Sr$_{2}$RhAg$_{2}$ in C2/m
functional: r²SCAN
reflectance at 450 nm: 48 %
reflectance at 550 nm: 49 %
reflectance at 633 nm: 50 %
reflectance at 650 nm: 50 %

Pt$_{2}$Ag in P2/m
functional: PBEsol
mean density of states in a window of roughly ±0.4 eV centred on E$_{F}$: 0.964 states/eV per atom

Sc$_{2}$Ni$_{2}$Si$_{3}$ in Cmcm
functional: r²SCAN
V$_{zz}$(Ni): -2.44 ×10²¹ V/m²
asymmetry parameter of the electric field gradient at Ni: 0.72
absolute value of the nuclear quadrupole coupling constant of nickel: 9.55 MHz
Ni NQR frequency ν$_{NQR}$ (highest line): 5.17 MHz

Pt$_{3}$ZnSi$_{5}$ in C2/c
functional: r²SCAN
wavelength of the dip in R(λ): 430 nm
dip reflectivity R$_{dip}$: 34 %

Ag$_{2}$HfF$_{6}$ in P-62m
functional: r²SCAN
electron effective mass in the ab plane: 0.55 m_e
effective mass of electrons along the crystallographic c axis: 0.59 m_e

YHf2Ir2 in I4/mmm
functional: r²SCAN
unscreened free-electron (Drude) plasma energy: 3.34 eV
minimum unscreened plasma energy over polarizations: 3.22 eV
energy of the lowest plasmon mode: 14.21 eV
absorptance averaged over the solar spectrum in the opaque limit: 49 %
luminous transmittance T$_{lum}$ for a 10 nm thin film: 33 %
hyperbolic spectral bandwidth Δ(ħω): 0.00 eV

Ca2AlGe2 in P4/mbm
functional: r²SCAN
worst-axis resistivity scaling figure of merit ρ$_{0}$ × λ: 22.0 ×10⁻¹⁶ Ω m²

AgVAsO$_{6}$ in C2/c
functional: r²SCAN
bulk/shear modulus ratio: 2.20
longitudinal sound velocity: 5.68 km s⁻¹
speed of sound (transverse waves): 3.03 km s⁻¹
average sound velocity: 3.38 km s⁻¹
θ$_{Debye}$: 450 K
κ$_{ph}$,min: 1.3 W/mK

TiSn$_{3}$SSe$_{7}$ in Pm
functional: r²SCAN+D3(BJ)
a-axis length: 6.544 Å
lattice parameter b: 3.749 Å
c: 12.19 Å
ρ$_{calc}$: 5.490 g/cc
mean NN distance: 2.620 Å
conventional unit-cell parameter β: 90.48 degrees

SrZn3Ge2 in C2/m
functional: HSE06
computed bandgap energy: 0.0 eV

SiSSe in Ima2, -1% biaxial strain in the (010) plane
functional: HSE06+D3
longest center-to-vertex distance in the Se coordination polyhedron: 2.264 Å

SrZnSeO$_{5}$ in C2/c, on the lattice of SrZnTeO5
functional: HSE06
lowest q = 0 optical phonon frequency ν$_{opt}$ (minus sign if imaginary): -250.3 cm⁻¹

Al8CoPtNi2 in C2/m
functional: r²SCAN
average nearest-neighbor distance around Pt (CN = 12): 2.647 Å
average nearest-neighbor distance around Co (CN = 12): 2.587 Å

Y6Sb5Te in C2/m
functional: r²SCAN+rVV10
Fermi-level density of states g(E$_{F}$) in the presence of SOC: 0.19 per eV per atom

Y$_{3}$Mg$_{2}$Au$_{3}$Cd in Amm2
functional: r²SCAN
computed E$_{g}$^SOC: 0.00 eV

Cd6ZnS7 in I-4m2, neutral Zn-on-Cd antisite (site 1 of 3), 28-atom cell, from the pure elements
functional: r²SCAN
formation energy: -0.2 eV

Tm2Ru2O7 in Fd-3m
functional: r²SCAN shifted to the HSE06 gap
remark: 4f levels left out
n$_{∞}$: 2.56
optical permittivity ε$_{opt}$: 6.55
index of refraction n for 589 nm light: 2.84
lowest photon energy with direct absorption coefficient α$_{dir}$ ≥ 1 μm⁻¹: 1.85 eV
computed onset energy in excess of the band gap E$_{g}$: 0.29 eV
lowest photon energy with direct absorption coefficient α$_{dir}$ ≥ 10 μm⁻¹: 2.05 eV

CrMnAs$_{2}$ in P-3m1
functional: r²SCAN
avg. Bader vol. (Cr): 11.4 Å3
avg. Bader vol. (Mn): 11.6 Å3
avg. Bader vol. (As): 23.3 Å3

In$_{3}$Al$_{3}$Se$_{2}$Te$_{4}$ in Cm, -1% biaxial strain in the (001) plane
functional: HSE06+D3
computed minimum vertical band gap: 1.925 eV
energy relative to the unstrained structure: 0.984 meV per atom
mean in-plane stress (negative in compression): -0.495 GPa

triclinic EuMo$_{6}$S$_{8}$
functional: r²SCAN
Fermi-level density of states: 0.73 per eV per atom

chalcopyrite ZnSiN$_{2}$
functional: PBEsol
hole effective mass (harmonic mean over directions): 1.180 m_e
G$_{VRH}$: 120.2 GPa
VRH-averaged elastic modulus E: 303.3 GPa
elastic constant C$_{11}$: 315.4 GPa
elastic constant C$_{12}$: 150.3 GPa

Rb$_{3}$PuV$_{2}$O$_{8}$ in P-3m1
functional: r²SCAN
net magnetization: 0.4 Bohr magnetons per atom

Y$_{2}$Sc$_{3}$Ru$_{2}$ in C2/m
functional: r²SCAN
unscreened free-electron (Drude) plasma energy: 2.43 eV
minimum unscreened plasma energy over polarizations: 2.06 eV
energy of the lowest plasmon mode: 9.82 eV
absorptance averaged over the solar spectrum in the opaque limit: 44 %
luminous transmittance T$_{lum}$ for a 10 nm thin film: 21 %
hyperbolic spectral bandwidth Δ(ħω): 0.00 eV

Sr-åkermanite (Sr$_{2}$MgSi$_{2}$O$_{7}$), (001) face, terminated by 2 Sr over 2 O, from the bulk band edges
functional: r²SCAN
E$_{vac}$ − E$_{CBM}$: -1.8 eV